NiCo$_{3}$As$_{12}$ (R-3) / r²SCAN / shear modulus 84.5 GPa / Young's modulus 204 GPa / Poisson ratio 0.21 / density 6.75 g/cm³ / hydrostatic bulk modulus 117 GPa / universal anisotropy index 0.05
Sr$_{3}$ScB$_{3}$O$_{9}$ (R-3) / r²SCAN / hole Frohlich coupling 11.4 / mean longitudinal polar phonon 59 meV
IrRh$_{3}$Ti$_{4}$ (P4/mmm) / r²SCAN / absorption of a small sphere in water (400 to 700 nm) 10 μm²/μm³ / absorption of a small sphere in water (700 to 1350 nm) 5.3 μm²/μm³
CdCu$_{2}$GeSe$_{3}$S (Cm), vacancy on the cadmium sublattice (VCd) / r2SCAN with HSE06 band edges / transition level above valence band (0/-1) 0.04 eV / transition level below conduction band (0/-1) 0.98 eV / transition level above valence band (-1/-2) 0.17 eV / transition level below conduction band (-1/-2) 0.85 eV
GeTeSe glass (atomic ratio Ge:Te:Se = 16:35:49) / r2SCAN with HSE06's shift (remark: a learned potential made the glass; this method failed a lab check: Tauc gap, between like materials) / theoretical Tauc gap 1.027 eV
double perovskite YSr$_{2}$SbO$_{6}$, antisite strontium on the yttrium sublattice (SrY) / r2SCAN with HSE06 band edges / emission width at 300 K (electron capture at charge 0) 0.74 eV
film of TaC (100) [Fm-3m] on CoF$_{2}$ (110) [P4$_{2}$/mnm] / r2SCAN+rVV10 / shortest distance across 2.14 Å / interface dipole -1.51 eV
CoYSi (P4/nmm) / r²SCAN / magnetic moment 0.00 μB/atom
Si$_{24.7}$P$_{7.4}$O$_{67.9}$ glass / r2SCAN with HSE06's shift (remark: a learned potential made the glass) / theoretical Tauc gap 7.88 eV / refractive index at 633 nm 1.489
V$_{2}$CoSrNa$_{2}$O$_{8}$ (P2$_{1}$/c) / r2SCAN+U / energy above hull 0.0 meV/atom / density 3.93 g/cm³
AuLi$_{5}$O$_{4}$ (C2/m) / PBE0 / theoretical least direct gap 4.77 eV / density 4.84 g/cm³
Cu2HfTeSeS (C2/m) / r²SCAN / mean Bader basin volume (Cu) 14.1 Å³ / mean Bader basin volume (Hf) 13.7 Å³ / mean Bader basin volume (Te) 32.7 Å³ / mean Bader basin volume (Se) 33.4 Å³ / mean Bader basin volume (S) 28.0 Å³
Zn$_{2}$MgY$_{2}$ (P4/mbm) / r²SCAN / states at the Fermi level 0.65 per eV per atom
Ga3AlP4 (P-43m), O on P's site, in the growth that favours it most / r2SCAN with HSE06 band edges / formation energy with Fermi level at valence band top (charge +1) 2.24 eV / formation energy with Fermi level at valence band top (charge 0) 3.49 eV / formation energy with Fermi level at valence band top (charge -1) 5.14 eV
ZnCdMg$_{2}$O$_{4}$ (I-42m), terbium-for-cadmium substitution (TbCd) / r2SCAN with HSE06 band edges (remark: further charges may be stable; 4f levels left out) / transition level above valence band (+1/0) 2.92 eV / transition level below conduction band (+1/0) 0.07 eV
Be$_{2}$ZnS$_{3}$ (P2$_{1}$) / r2SCAN+rVV10 / formation energy -1.13 eV/atom